DFT results

| crystal | space group | system | functional | remark | result |
|---|---|---|---|---|---|
| Zr₆O₁₁ | Pmm2, orthorhombic | - | r²SCAN | - | refractive index for light polarized along the a axis 2.667; index of refraction for b-polarized light 2.723; refractive index for light polarized along the c axis 2.313 |
| amorphous SiO2 | - | Rh on Si's site, mean over sites | r²SCAN | the same calculation in HSE06 failed its lab check; a learned potential made the glass | donor level (1+/0) above Ev 0.89 eV; acceptor level (0/1−) above Ev 2.90 eV; double acceptor level (1−/2−) above Ev 5.14 eV |
| Zr2Rh2Ag | P4/mbm | (100) surface, 7.5 Å film | SCAN+rVV10 | doubtful: it includes the strain energy of another functional's geometry | surface energy γ 2.2 J m⁻² |
| Tb₃ONSe₂ | C2/m, monoclinic | for T = 600 K | r²SCAN | - | phonon frequency at which cumulative κ_lat reaches 50% of the total 50 cm^-1; phonon frequency at which cumulative κ_lat reaches 90% of the total 159 cm^-1 |
| VWC₂ | R3m, rhombohedral | - | a learned potential, on a structure that the potential relaxed and DFT didn't | - | volume after relaxation with a machine-learning interatomic potential instead of DFT 9.68 Å³ per atom; energy of formation ΔEf from a machine-learned interatomic potential at the geometry optimized with that potential rather than DFT -0.261 eV per atom; energy relative to competing phases from a machine-learning potential, on a geometry optimized with the potential but not with DFT 99 meV atom⁻¹ |
| β-Si₃N₄ | P6₃/m, hexagonal | Al_{Si}-Mg_{Si} | PBE0 | the host may rearrange around Al_Si–Mg_Si(+1) | donor level (1+/0) above Ev 0.39 eV |
| RbLiZn₃O₄ | Cm, monoclinic | - | HSE06 | - | B (HSE06) 90.3 GPa; shear modulus (HSE06) 44 GPa; HSE06 Young's modulus 115 GPa |
| LiCo₂P₃O₁₀ | P2₁/m, monoclinic | - | r2SCAN+U | - | electron effective mass 42.00 m₀ |